With r2SCAN meta-GGA, we obtain for ZrCuPdAl in F-43m a volume of 16 Å³ per atom.

Calculations on NaBi$_2$Cl$_7$ in P$\bar{1}$ with r²SCAN+rVV10 yield a mean Bader charge (Na) of 0.91 e, a mean Bader charge (Bi) of 1.77 e and a mean Bader charge (Cl) of -0.64 e.

Calculations on Ti$_2$FePt in P4/mmm with r2SCAN meta-GGA yield an absorption of a small sphere in water (400 to 700 nm) of 14 μm²/μm³ and an absorption of a small sphere in water (700 to 1350 nm) of 5.5 μm²/μm³.

With r2SCAN meta-GGA, we obtain for SrCu$_7$Zn$_5$ in Imm2 a mean Bader basin volume (Sr) of 17.4 Å³, a mean Bader basin volume (Cu) of 14.3 Å³ and a mean Bader basin volume (Zn) of 14.0 Å³.

With DFT (PBEsol), we obtain for Lu$_3$Ni$_2$O$_6$ in I4/mmm (keeping the La$_3$Ni$_2$O$_6$ lattice) a density of states within about 0.4 eV of the Fermi level of 0.392 states/eV per atom.

Calculations on MgGeAs$_2$(110) (I$\bar{4}$2d) deposited on Li$_2$S(111) (Fm$\bar{3}$m) with r²SCAN+rVV10 yield a work of separation of 0.344 J/m², a shortest distance across of 2.55 Å and an interface dipole of 0.906 eV.

With r²SCAN with HSE06 band edges, we obtain for europium incorporated on the yttrium sublattice (Eu$_{Y}$) in Sr$_6$Y$_2$Ga$_4$O$_{15}$ in C2 a unpaired electrons (charge +1) of 5, a unpaired electrons (charge 0) of 6 and a unpaired electrons (charge -1) of 7.

Calculations on CaPd$_2$Al in R$\bar{3}$m with r2SCAN meta-GGA yield a plasma frequency of 6.59 eV, a rms Fermi velocity of 9.06 ×10⁵ m/s, a resistivity times mean free path of 10.5 ×10⁻¹⁶ Ω m², a lowest plasma frequency of 5.00 eV, a highest plasma frequency of 7.25 eV and a resistivity times mean free path along best axis of 8.80 ×10⁻¹⁶ Ω m².

Calculations on Ca$_2$Mg$_5$Zn$_4$ in Immm with r2SCAN meta-GGA yield an electrons per atom (filled shells, Zn 3d) of 10 and a band centre from the Fermi level (filled shells, Zn 3d) of -7.47 eV.

Calculations on amorphous As18Te52S30 with r²SCAN with HSE06's shift (remark: a learned potential made the glass) yield a refractive index at 1550 nm of 3.715.

Calculations on Ta$_4$V$_9$ in R$\bar{3}$m with r2SCAN meta-GGA yield an electrons per atom (filled shells, Ta 5d) of 4.1, a band centre from the Fermi level (filled shells, Ta 5d) of -1.64 eV, an electrons per atom (filled shells, V 3d) of 4.0 and a band centre from the Fermi level (filled shells, V 3d) of -1.31 eV.

With r²SCAN+rVV10, we obtain for BiOCl in R$\bar{3}$m a formation energy of -1.3 eV per atom. Experiment gives BiOCl (P4/nmm) a formation enthalpy of -369.35 kJ/mol (298 K).

Calculations on Cs$_3$AuCl$_2$ in I4/mmm with PET-MAD-S 1.6+D3(BJ) (machine-learned potential) yield a volume of 43 Å³ per atom.

Calculations on a-Ge-Se-Sb (32 at.% Se and 25 at.% Sb, balance Ge) with r²SCAN with HSE06's shift (remark: a learned potential made the glass) yield a refractive index at 1550 nm of 4.442.

Calculations on a (1 0 0) slab of C$_4$H$_3$KN$_2$O$_4$ in C2/c (top layer OH, then O and, on the other side, top layer 4 N, then OH) with r²SCAN+rVV10 yield a mean surface energy of 0.098 J/m², a filled surface states above valence top of 1.20 eV, an empty surface states below conduction bottom of 0.57 eV and a mean tensile surface stress averaged over directions of 0.1 N/m.

Calculations on LaAu$_5$F$_8$ in I$\bar{4}$m2 (keeping the LaAg$_5$F$_8$ lattice) with r²SCANh+SOC yield a theoretical band gap of 1.3 eV.

With r2SCAN meta-GGA, we obtain for Pu$_2$Pt$_2$In in P4/mbm a states at the Fermi level of 1.02 per eV per atom.

Calculations on alpha-cristobalite GeO2 in P41212 (-0.5% biaxial strain in the (100) plane) with HSE06+BSE yield a binding energy of the lowest direct exciton of 0.891 eV and a refractive index at 589 nm with excitons of 1.791. In the lab, unstrained GeO2 (phase not stated) shows a refractive index of 1.708 (at 589 nm, cation coordination 4, mean if anisotropic).

With HSE06 hybrid DFT, we obtain for FrK$_2$Ho(PO$_4$)$_2$ in P$\bar{3}$m1 (remark: 4f levels left out) a theoretical least direct gap of 6.74 eV, a theoretical band gap with spin-orbit coupling of 6.58 eV and a theoretical least direct gap with spin-orbit coupling of 6.70 eV.

Calculations on the (10-10) surface of RbLaO(CO3) in P-6m2 with DFT (PBEsol) yield a surface energy of 0.5 J/m².

Calculations on a neutral vacancy on the titanium sublattice (V$_{Ti}$) in Ti$_5$Se$_8$ in C2/m (lattice site 2a (0 0 0), μ_Ti at the Ti-rich limit) with r2SCAN meta-GGA yield a formation energy of 2.1 eV.

Calculations on LaCu$_2$Sn in Pmmn with r2SCAN meta-GGA yield a states at the Fermi level per eV per atom of its element (La 5d) of 0.92, a states at the Fermi level per eV per atom of its element (La 4f) of 0.080, a states at the Fermi level per eV per atom of its element (Cu 3d) of 0.069, a states at the Fermi level per eV per atom of its element (Sn 5s) of 0.020 and a states at the Fermi level per eV per atom of its element (Sn 5p) of 0.27.

With r²SCAN+U, we obtain for ilmenite-type NiMnO$_3$ an energy above hull of 0.0 meV/atom and a density of 5.67 g/cm³.

Calculations on Cu$_3$S$_2$ in R32 with HISS (remark: without LO-TO splitting) yield a highest zone-center phonon frequency of 302 cm⁻¹.

With r2SCAN meta-GGA, we obtain for Mg$_2$Zn$_5$Ga$_4$ in Immm a field gradient Vzz (Mg) of 1.06 ×10²¹ V/m², a field gradient's asymmetry (Mg) of 0.30, a quadrupole coupling size (Mg) of 5.12 MHz, a highest NQR line (Mg) of 1.51 MHz, a field gradient Vzz (Ga) of -0.83 ×10²¹ V/m² and a field gradient's asymmetry (Ga) of 0.47.

With r2SCAN meta-GGA, we obtain for the 121Sb nuclear gamma resonance (NGR) spectrum of K$_2$Sb(SO$_4$)F$_3$ in P2$_1$2$_1$2$_1$ an isomer shift against InSb (Sb) of -6.00 mm/s, a quadrupole coupling (Sb) of 14.24 mm/s, a field gradient Vzz (Sb) of -32.5 ×10²¹ V/m² and a field gradient's asymmetry (Sb) of 0.10.

With r2SCAN meta-GGA, we obtain for Mg$_2$Ag$_7$ZnSb$_2$ in Cmmm a unscreened plasma energy of free electrons of 4.69 eV, a least unscreened plasma energy over polarisations of 4.48 eV, a lowest plasmon of 10.63 eV, a plasmonic quality −ε1/ε2 at 633 nm of 0.44, a sunlight absorbed by an opaque piece of 37 % and a daylight through a 10 nm film of 27 %.

With r²SCAN+rVV10, we obtain for a-Se-Ge-Si (37 at.% Ge and 18 at.% Si, balance Se) (remark: a learned potential made the glass; this method failed its lab check; its conductivities tend to be low) a Allen-Feldman thermal conductivity (100 K) of 0.172 W/(m K), a Allen-Feldman thermal conductivity (150 K) of 0.187 W/(m K), a Allen-Feldman thermal conductivity (200 K) of 0.193 W/(m K), a Allen-Feldman thermal conductivity (250 K) of 0.197 W/(m K), a Allen-Feldman thermal conductivity (400 K) of 0.201 W/(m K) and a Allen-Feldman thermal conductivity (500 K) of 0.202 W/(m K).

With r2SCAN meta-GGA, we obtain for Rb$_2$PtC$_2$ in P$\bar{3}$m1 a highest phonon frequency of 1842 cm-1, a mean phonon frequency of 306 cm-1, a Debye temperature of the mean phonon frequency of 588 K, a widest phonon gap of 1145 cm-1, a zero point energy of 57.0 meV/atom and an isochoric specific heat at 298 K of 0.266 J/(g K).

Calculations on RbPaO$_2$S in P4mm with r2SCAN meta-GGA yield an electron density of states mass of 10 m_e, an effective density of conduction states at 300 K of 8.2e+20 per cm³, a distance to the next conduction band of 0.01 eV, a hole mass of 1.2 m_e, a hole density of states mass of 2.8 m_e and an effective density of valence states at 300 K of 1.2e+20 per cm³.

Calculations on the 193Ir nuclear gamma resonance (NGR) spectrum of Hf$_2$Ir in I4/mcm with r2SCAN meta-GGA yield an isomer shift against Ir metal (Ir) of 2.26 mm/s.

With r2SCAN meta-GGA, we obtain for pyrite-type RhS$_2$ a mean spins with what they induce (Rh) of 0.45 μB.